[DFT-HSE06] AuNi2InSn4 (#164), biaxially strained by -1% in the (11-20) plane: volume = 20 Å³ per atom
[DFT-HSE06] K4CrS4 (P42/nmc): calculated least direct gap = 2.37 eV
[DFT-r2SCAN] monoclinic thorium dicarbide: density = 9.05 g/cm³, energy above competing phases = -77 meV/atom, cohesive energy = 7.45 eV/atom, states at Fermi level = 0.34 per eV per atom; vs experiment: density = 8.96 g/cm³ (monoclinic), cohesive energy = 7.35 eV per atom (monoclinic, atomization energy from thermochemical data at 298 K)
[DFT-PBEsol] Pd3Zn (#221), biaxially strained by +0.75% in the (001) plane: volume = 14 Å³ per atom
[r²SCAN with spin–orbit coupling] Hg2Cr2O8·H2O (C2/c), holes (remark: The holes are so heavy that they may hop rather than move in bands, which the calculation assumes): Seebeck coefficient at 600 K (doping 1e+18 per cm³) = 777 μV/K, Seebeck coefficient at 600 K (doping 1e+19 per cm³) = 578 μV/K, Seebeck coefficient at 600 K (doping 1e+20 per cm³) = 380 μV/K, Seebeck coefficient at 600 K (doping 1e+21 per cm³) = 182 μV/K
[DFT-r2SCAN] rock-salt lutetium monosulfide (#225): phonon-limited resistivity at 300 K = 26 μΩ cm
[DFT-r2SCAN] CaIn2O4 (Pnma): elastic constant (C11) = 213 GPa, elastic constant (C12) = 88.8 GPa, elastic constant (C13) = 103 GPa, elastic constant (C22) = 302 GPa, elastic constant (C23) = 97.1 GPa, elastic constant (C33) = 269 GPa
[isotropic Eliashberg theory in PBEsol, with spin-orbit coupling] InPb3Bi (Cm): superconducting temperature by isotropic Eliashberg theory, with spin-orbit coupling = 6.7 K
[TM] MoPd2 (#139): formation energy = 0.1 eV per atom
[DFT-r2SCAN] Ge solute in Cu at 650 K: free energy of segregation to grain boundaries = -0.386 eV, segregation energy at the deepest site = -0.565 eV, volume added per dissolved atom = 3.68 Å³
[DFT-PBEsol] Ti2VCr2N5 (R3m): formation energy = -1.2 eV per atom
[DFT-HSE06] AgScSnSe4 (#74): calculated band gap = 0.2 eV